## Gd4Ru3Pd (space group Im-3m, cubic)
r2SCAN meta-GGA results
unit cell volume: 325.6 Å³
number of atoms in the cell: 16
volume per atom: 20.35 Å³

## Si3As4O12 (space group I-43d, cubic)
r2SCAN meta-GGA results
unit cell volume (Z = 4): 1088 Å³
volume per atom: 14.31 Å³

## rhombohedral BaBiO3
AM05 results
unit cell volume (hexagonal axes, 30 atoms): 508.9 Å³
volume per atom: 16.96 Å³

## NaVH5 (space group P4/nmm)
DFT (PBE) results
unit cell volume (Z = 2): 102.9 Å³

## Sr2Co2O5 (space group Ima2, orthorhombic)
PBE+U results
unit cell volume (36 atoms): 488.2 Å³

## CuBr (space group Fm-3m, cubic)
revPBE+D3(BJ) results
unit cell volume (Z = 4): 146.0 Å³

## CaGa2SiP3N (space group Cm)
SevenNet-0 (machine-learned potential) results
unit cell volume (16 atoms): 301.7 Å³
volume per atom: 18.86 Å³

## GeO (space group Cmce, orthorhombic)
r²SCAN+rVV10 results
unit cell volume (Z = 8): 233.7 Å³